First-principles data

| formula | symmetry | method | result |
|---|---|---|---|
| BiPO$_{4}$ | Cmcm, orthorhombic | PBEsol | unit cell volume 318.7 Å³; number of formula units Z 4 |
| CaAuAs | P6$_{3}$/mmc, hexagonal | PBE | unit cell volume 137.6 Å³; number of formula units Z 2; volume per atom 22.94 Å³ |
| Fe$_{4}$Pt$_{2}$Pd$_{3}$ | C2/m, monoclinic | r2SCAN | unit cell volume 251.2 Å³; number of atoms in the cell 18 |
| C5H6O2S3Se | P21/c | r2SCAN+rVV10 | unit cell volume 814.0 Å³; number of atoms in the cell 68 |
| anti-Ruddlesden-Popper Ba$_{4}$Sb$_{2}$O | - | PBE | unit cell volume (14 atoms) 514.6 Å³ |
| LiMgAlH$_{6}$ | R3, rhombohedral | r2SCAN | unit cell volume (hexagonal axes, 27 atoms) 250.3 Å³; volume per atom 9.270 Å³ |
| ZrTa$_{3}$C$_{4}$ | P4/mmm, tetragonal | PBE | unit cell volume 92.80 Å³; number of atoms in the cell 8 |
| Li$_{5}$In | P6/mmm, hexagonal | r2SCAN | unit cell volume (Z = 1) 113.0 Å³; volume per atom 18.83 Å³ |
| Sb$_{2}$O$_{2}$Se | Immm, orthorhombic | r2SCAN | unit cell volume (10 atoms) 207.2 Å³ |
| Ga2AlAsSb2 | I-4m2 | OFR2 | unit cell volume (Z = 2) 256.8 Å³; volume per atom 21.40 Å³ |
| CaAlC$_{2}$ | P2$_{1}$/m, monoclinic | r2SCAN+rVV10 | unit cell volume 639.8 Å³; number of formula units Z 12; volume per atom 13.33 Å³ |
| NiHf | R$\bar{3}$m, rhombohedral | MACE-MPA-0 (machine-learned potential) | unit cell volume (hexagonal axes) 104.7 Å³; number of formula units Z 3 |
| ZrNb$_{2}$Ge | Cmcm, orthorhombic | r2SCAN | unit cell volume 296.6 Å³; number of formula units Z 4; volume per atom 18.54 Å³ |
| SnGe$_{3}$Se$_{4}$ | Pm, monoclinic | r2SCAN+rVV10 | unit cell volume 196.1 Å³; number of formula units Z 1 |
| SnGe | P6$_{3}$mc, hexagonal | r2SCAN | unit cell volume (4 atoms) 115.0 Å³ |
| CeSn | Pm$\bar{3}$m, cubic | r2SCAN | unit cell volume 58.49 Å³; number of formula units Z 1; volume per atom 29.25 Å³ |
| RbK2ZnCl5 | #140 | r2SCAN+rVV10 | unit cell volume 980.3 Å³; number of formula units Z 4; volume per atom 27.23 Å³ |
| MgHgSiGeP$_{4}$ | I$\bar{4}$, tetragonal | PET-MAD-S 1.6+D3(BJ) (machine-learned potential) | unit cell volume (16 atoms) 340.9 Å³ |
| WMo3N4 | P2/m | PBE | unit cell volume 80.78 Å³; number of formula units Z 1 |
| Ga$_{3}$AlAsSb$_{3}$ | P3m1, trigonal | PET-OMAD-S (machine-learned potential) | unit cell volume 217.6 Å³; number of formula units Z 1; volume per atom 27.20 Å³ |
| HfPd | Cmcm | HSE06 | unit cell volume 148.3 Å³; number of atoms in the cell 8 |
| ThSnPo | P4/nmm, tetragonal | r2SCAN | unit cell volume 188.6 Å³; number of formula units Z 2 |
| Mg$_{2}$ZnTe$_{3}$ | Imm2, orthorhombic | r2SCAN+rVV10 | unit cell volume (12 atoms) 379.2 Å³ |
| MoSSe | P-3m1 | rev-vdW-DF2 | unit cell volume 113.5 Å³; number of formula units Z 2; volume per atom 18.92 Å³ |
| marcasite-type NaO$_{2}$ | - | PBEsol | unit cell volume (6 atoms) 73.77 Å³ |
| PdGa | P2$_{1}$3, cubic | r2SCAN | unit cell volume 118.2 Å³; number of atoms in the cell 8 |
| Ge$_{2}$Sc$_{2}$Te$_{5}$ | P$\bar{3}$m1, trigonal | LDA | unit cell volume (9 atoms) 239.1 Å³; volume per atom 26.57 Å³ |
| Sc2SbBr2 | P-3m1 | r2SCAN | unit cell volume (5 atoms) 138.7 Å³ |
| Fe$_{3}$O$_{2}$(BO$_{3}$) | P2/m, monoclinic | r2SCAN | unit cell volume 176.9 Å³; number of atoms in the cell 18 |
| Ba$_{2}$PbWO$_{6}$ | C2/m, monoclinic | LDA | unit cell volume 311.6 Å³; number of formula units Z 2; volume per atom 15.58 Å³ |
| Hg$_{2}$CdO$_{3}$ | Ama2, orthorhombic | r2SCAN+rVV10 | unit cell volume 368.6 Å³; number of atoms in the cell 24 |
| Li$_{4}$Al$_{2}$Si | R$\bar{3}$m, rhombohedral | r2SCAN | unit cell volume (hexagonal axes, Z = 3) 318.6 Å³; volume per atom 15.17 Å³ |